With SevenNet-0 (machine-learned potential), we obtain for Ba₂Cu₃Ag [Cm, No. 8] a volume of the unit cell (Z = 2) of 324.7 Å³ and a volume per atom of 27.06 Å³. With DFT (r2SCAN), we obtain for TaNi₅Be₂ [Cmmm, No. 65] a cell volume V (16 atoms) of 173.1 Å³. With MACE-MPA-0+D3(BJ) (machine-learned potential), we obtain for alarsite (aluminium arsenate) a unit-cell volume (Z = 3) of 251.0 Å³ and a volume per atom of 13.95 Å³. Calculations on ScAu [Pm3̄m, No. 221] with PBE0 yield a conventional cell volume (Z = 1) of 39.04 Å³ and a volume per atom of 19.52 Å³.